{"compound": "MgAu12Al6", "space_group": "R-3", "method": "DFT (r2SCAN)", "absorption of a small sphere in water (400 to 700 nm) [μm²/μm³]": 16, "absorption of a small sphere in water (700 to 1350 nm) [μm²/μm³]": 3.1}
{"compound": "Ni5RuZn6", "space_group": "Cmmm", "method": "DFT (r2SCAN)", "absorption of a small sphere in water (400 to 700 nm) [μm²/μm³]": 22, "absorption of a small sphere in water (700 to 1350 nm) [μm²/μm³]": 5.2}
{"compound": "Pd2AsO6", "space_group": "P42/mnm", "method": "DFT (r2SCAN)", "absorption of a small sphere in water (400 to 700 nm) [μm²/μm³]": 15, "absorption of a small sphere in water (700 to 1350 nm) [μm²/μm³]": 10}
{"compound": "Ca4Mg3Cu2", "space_group": "C2/m", "method": "DFT (r2SCAN)", "absorption of a small sphere in water (400 to 700 nm) [μm²/μm³]": 43, "absorption of a small sphere in water (700 to 1350 nm) [μm²/μm³]": 4.0}
{"compound": "BaNiP", "space_group": "Cmce", "method": "DFT (r2SCAN)", "absorption of a small sphere in water (400 to 700 nm) [μm²/μm³]": 20, "absorption of a small sphere in water (700 to 1350 nm) [μm²/μm³]": 4.3}
{"compound": "Pd8SbAs2", "space_group": "C2/m", "method": "DFT (r2SCAN)", "absorption of a small sphere in water (400 to 700 nm) [μm²/μm³]": 20, "absorption of a small sphere in water (700 to 1350 nm) [μm²/μm³]": 6.1}
{"compound": "SrPdGa3", "space_group": "I4mm", "method": "DFT (r2SCAN)", "absorption of a small sphere in water (400 to 700 nm) [μm²/μm³]": 25, "absorption of a small sphere in water (700 to 1350 nm) [μm²/μm³]": 3.4}
{"compound": "CaLaNi2Al4", "space_group": "Amm2", "method": "DFT (r2SCAN)", "absorption of a small sphere in water (400 to 700 nm) [μm²/μm³]": 17, "absorption of a small sphere in water (700 to 1350 nm) [μm²/μm³]": 6.9}
{"compound": "Sr2CuZn3Sn4", "space_group": "P-4m2", "method": "DFT (r2SCAN)", "absorption of a small sphere in water (400 to 700 nm) [μm²/μm³]": 12, "absorption of a small sphere in water (700 to 1350 nm) [μm²/μm³]": 6.2}
{"compound": "BaFe2P2", "space_group": "I4/mmm", "method": "DFT (r2SCAN)", "absorption of a small sphere in water (400 to 700 nm) [μm²/μm³]": 18, "absorption of a small sphere in water (700 to 1350 nm) [μm²/μm³]": 3.8}
{"compound": "ZrBi2", "space_group": "I4/mcm", "method": "r2SCAN+rVV10", "absorption of a small sphere in water (400 to 700 nm) [μm²/μm³]": 9.5, "absorption of a small sphere in water (700 to 1350 nm) [μm²/μm³]": 3.1}
{"compound": "Ru3PtGa4", "space_group": "Pmmm", "method": "DFT (r2SCAN)", "absorption of a small sphere in water (400 to 700 nm) [μm²/μm³]": 14, "absorption of a small sphere in water (700 to 1350 nm) [μm²/μm³]": 9.4}
{"compound": "La2Pd2Au", "space_group": "P4/mbm", "method": "DFT (r2SCAN)", "absorption of a small sphere in water (400 to 700 nm) [μm²/μm³]": 22, "absorption of a small sphere in water (700 to 1350 nm) [μm²/μm³]": 6.6}
{"compound": "Ti4AsPN2", "space_group": "P-6m2", "method": "DFT (r2SCAN)", "absorption of a small sphere in water (400 to 700 nm) [μm²/μm³]": 13, "absorption of a small sphere in water (700 to 1350 nm) [μm²/μm³]": 4.6}
{"compound": "Ba2Ca2Zn", "space_group": "I4/mmm", "method": "DFT (r2SCAN)", "absorption of a small sphere in water (400 to 700 nm) [μm²/μm³]": 50, "absorption of a small sphere in water (700 to 1350 nm) [μm²/μm³]": 7.2}
{"compound": "VNiRuIr", "space_group": "Pmmm", "method": "DFT (r2SCAN)", "absorption of a small sphere in water (400 to 700 nm) [μm²/μm³]": 6.4, "absorption of a small sphere in water (700 to 1350 nm) [μm²/μm³]": 2.0}
{"compound": "La2Pt4AgSi3", "space_group": "P-4m2", "method": "DFT (r2SCAN)", "absorption of a small sphere in water (400 to 700 nm) [μm²/μm³]": 19, "absorption of a small sphere in water (700 to 1350 nm) [μm²/μm³]": 7.4}